Q: What does DD-r2SCANH with spin-orbit coupling give for ZnHfN$_2$ (space group #156)?
A: The excess of the least direct gap over the band gap by DD-r2SCANH is 0.37 eV.

Q: What does DD-r2SCANH with spin-orbit coupling give for CaLu$_2$ZrSeS$_5$ (space group #1)?
A: The excess of the least direct gap over the band gap by DD-r2SCANH is 0.63 eV.